Calculated properties

formula  space group  case  theory  remark  result
TlTmTe2  R-3m  -  r²SCAN+rVV10  -  electron effective mass 0.51 electron masses
Mg2HgZnS4  I-42m  -  r2SCAN  -  strongest Raman line 50 cm-1; strongest Raman line percent of area 31; strongest Raman line efficiency 470 ×10⁻⁹ per cm per sr; total Raman efficiency 1500 ×10⁻⁹ per cm per sr; mean electronic permittivity 5.08
orthorhombic LaMnSi<sub>2</sub> (lanthanum manganese silicide)  Cmcm  -  r2SCAN  -  states at the Fermi level per eV per atom of its element (La 5d) 0.35; states at the Fermi level per eV per atom of its element (La 4f) 0.090; states at the Fermi level per eV per atom of its element (Mn 3d) 0.53; states at the Fermi level per eV per atom of its element (Si 3p) 0.15
monoclinic Ca-Mg-Pt compound Ca<sub>8</sub>MgPt<sub>2</sub>  C2/m  -  r2SCAN  -  interband ε2 (3 eV) 3.1; interband ε2 (5 eV) 3.4
monoclinic Ti<sub>2</sub>WO<sub>7</sub> (titanium tungsten oxide)  P2<sub>1</sub>  -  r²SCAN+rVV10  -  density 5.99 g/cm³; energy above competing phases 17 meV/atom; cohesive energy 6.76 eV/atom
ThCr2Si2-type TlCo<sub>2</sub>Se<sub>2</sub>  -  -  r2SCAN  -  mean spins with what they induce (Co) 2.4 μB
AgCuAl4  P3m1  -  EAM (force field)  -  lowest optical phonon at the zone centre (negative if imaginary) 55.97 cm⁻¹
orthorhombic Sc-Fe-Ag compound Sc<sub>8</sub>Fe<sub>2</sub>Ag  Imm2  -  r2SCAN  -  log moment slope with log volume 1.29; hydrostatic bulk modulus 65.6 GPa
tetragonal Ag<sub>5</sub>OF<sub>4</sub>  I4/m  -  r2SCAN  -  states at the Fermi level 0.45 per eV per atom
monoclinic Ti-Pt-Ga compound Ti<sub>3</sub>Pt<sub>2</sub>Ga<sub>2</sub>  C2/m  -  r2SCAN  -  nearest neighbours (Ga–Ga) 2.45 Å; nearest neighbours (Pt–Ga) 2.56 Å; nearest neighbours (Ti–Pt) 2.58 Å; nearest neighbours (Ti–Ga) 2.79 Å
trigonal BaSnGe (barium tin germanide)  P3m1  -  r2SCAN  -  density 5.68 g/cm³; energy above competing phases 11 meV/atom; cohesive energy 3.69 eV/atom
Sr2GaBi4  I4/mmm  -  r²SCAN+rVV10  -  states at the Fermi level 0.35 per eV per atom
orthorhombic Cu-Ag-Zn compound Cu<sub>5</sub>AgZn<sub>6</sub>  Cmmm  -  r2SCAN  -  electrons per atom (filled shells, Cu 3d) 9.8; band centre from the Fermi level (filled shells, Cu 3d) -3.35 eV; electrons per atom (filled shells, Ag 4d) 9.8; band centre from the Fermi level (filled shells, Ag 4d) -5.71 eV; electrons per atom (filled shells, Zn 3d) 10; band centre from the Fermi level (filled shells, Zn 3d) -7.78 eV
tetragonal Be<sub>2</sub>SnGeP<sub>4</sub>  I-4  Be-on-Ge antisite defect (Be<sub>Ge</sub>)  r²SCAN with HSE06 band edges  further charges may be stable  unpaired electrons (charge -1) 1; unpaired electrons (charge -2) 0.00
NiPd4  I4/mmm  -  r2SCAN  -  mean Bader basin volume (Ni) 10.5 Å³; mean Bader basin volume (Pd) 15.1 Å³
rhombohedral Ni-Pt-Cu compound Ni<sub>2</sub>PtCu<sub>3</sub>  R-3m  -  r2SCAN  -  nearest neighbours (Ni–Cu) 2.53 Å; nearest neighbours (Ni–Pt) 2.55 Å